[HSE06 hybrid DFT] magnesium cyanamide [P6_3/mmc, no. 194]: cell volume = 87.24 Å³, number of formula units Z = 2
[r2SCAN meta-GGA] ZnAg2SiS2TeSe [P1, no. 1]: cell volume = 188.1 Å³, number of atoms in the cell = 8, volume per atom = 23.52 Å³
[r2SCAN+rVV10] ZrSnSe4 [Imm2]: cell volume (Z = 2) = 317.9 Å³, volume per atom = 26.49 Å³
[r2SCAN meta-GGA] CaAs [P-62m, no. 189]: cell volume = 317.9 Å³, number of atoms in the cell = 12, volume per atom = 26.49 Å³
[r2SCAN meta-GGA] TaFeBa4O8 [Cmmm, no. 65]: cell volume = 443.0 Å³, number of formula units Z = 2
[r2SCAN meta-GGA] ZnF3 [R-3c, no. 167]: cell volume (hexagonal axes, 24 atoms) = 286.6 Å³
[SevenNet-l3i5 (machine-learned potential)] Fe2ScY4Mg [R-3m, no. 166]: cell volume (hexagonal axes, Z = 3) = 564.5 Å³, volume per atom = 23.52 Å³
[r2SCAN meta-GGA] In2GaB3Al2P8 [Pm, no. 6]: cell volume (Z = 1) = 288.1 Å³
[DFT-LDA] Zn3Cd2S3Se2 [R3m, no. 160]: cell volume (hexagonal axes) = 654.4 Å³, number of formula units Z = 3
[SevenNet-l3i5+D3(BJ) (machine-learned potential)] Ti2SnO6 [C2, no. 5]: cell volume (Z = 2) = 315.3 Å³
[r2SCAN meta-GGA] MgLi4Ge2Se7 [Cc, no. 9]: cell volume (56 atoms) = 1348 Å³
[r2SCAN meta-GGA] GaVCu2O4 [P-6m2, no. 187]: cell volume (16 atoms) = 174.8 Å³
[DFT (PBEsol)] Sn3Ge6C [R3m, no. 160]: cell volume (hexagonal axes, Z = 3) = 718.3 Å³, volume per atom = 23.94 Å³
[r2SCAN+rVV10] In5NP4 [Imm2]: cell volume = 462.6 Å³, number of atoms in the cell = 20
[HISS] Al3In5N8 [Cm, no. 8]: cell volume = 420.0 Å³, number of formula units Z = 2
[CHGNet 0.3.0 (machine-learned potential)] rubidium auride [Pm-3m, no. 221]: cell volume = 74.48 Å³, number of formula units Z = 1
[r2SCAN meta-GGA] CsCl-type InRh [Pm-3m, no. 221]: cell volume (2 atoms) = 32.90 Å³
[r2SCAN meta-GGA] OsIrB2 [P-6m2]: cell volume (12 atoms) = 126.1 Å³, volume per atom = 10.51 Å³
[r2SCAN meta-GGA] In3Ag2CuY3 [P-62m, no. 189]: cell volume (Z = 1) = 201.2 Å³
[SevenNet-0 (machine-learned potential)] Al3CuFe2 [P4/mmm, no. 123]: cell volume = 72.77 Å³, number of formula units Z = 1, volume per atom = 12.13 Å³
[HSE06+D3] AgZn2AlTe4 [I-42m]: cell volume = 453.9 Å³, number of atoms in the cell = 16, volume per atom = 28.37 Å³
[B3LYP] α-quartz-type gallium arsenate [P3_121, no. 152]: cell volume (Z = 3) = 266.6 Å³
[r2SCAN meta-GGA] Au2CdGeS2Se2 [C2, no. 5]: cell volume (16 atoms) = 408.5 Å³
[DFT (PBEsol)] HInS2 [R3m, no. 160]: cell volume (hexagonal axes) = 242.0 Å³, number of formula units Z = 3